DFT results

We ran r2SCAN on Li2AuVS4 in No. 111 and found that its total magnetic moment is 0.00 μB per formula unit. When Sr8MgGa2 in No. 12 is calculated with r2SCAN, the total magnetic moment is 0.05 μB per formula unit. We ran r2SCAN on RhCo6 in No. 12 (remark: another spin order may be lower) and found that its total magnetic moment is 11.86 μB per formula unit. We ran r2SCAN on Ag3BeTeI3 in R3m and found that its total magnetic moment is 0.00 μB per formula unit. When Rb3PuNb2O8 in No. 164 is calculated with r2SCAN, the total magnetic moment is 5.00 μB per formula unit. We ran HSEsol on MnRh2Ga in Fm-3m (remark: other calculations of this phase find no net moment) and found that its total magnetic moment is 4.71 μB per formula unit. When Pr2MgSi2 in P4/mbm is calculated with r2SCAN (remark: 4f moments left out), the total magnetic moment is 0.00 μB per formula unit. When YIrSbO in No. 129 is calculated with r2SCAN, the total magnetic moment is 0.00 μB per formula unit. We ran r2SCAN on UCu2Si2 in I4/mmm and found that its total magnetic moment is 0.00 μB per formula unit. When CsMoO3F in P-421m is calculated with PBEsol, the total magnetic moment is 0.00 μB per formula unit. We ran LDA on Fe2Pt2PdNi in No. 8 (remark: another spin order may be lower) and found that its total magnetic moment is 7.39 μB per formula unit. When LiVF6 in No. 148 is calculated with r2SCAN+U, the total magnetic moment is 0.00 μB per formula unit. We ran PBEsol on Co3FeNi2 in No. 156 (remark: another spin order may be lower) and found that its total magnetic moment is 8.38 μB per formula unit. We ran PBEsol on TlErTe2 in No. 166 (remark: not the ground state) and found that its total magnetic moment is 2.71 μB per formula unit. We ran r2SCAN on Gd24Ga8O47 in No. 6 (remark: the magnetic order is undecided) and found that its total magnetic moment is 42.00 μB per formula unit. When TaVPt14 in No. 123 is calculated with r2SCAN, the total magnetic moment is 0.00 μB per formula unit.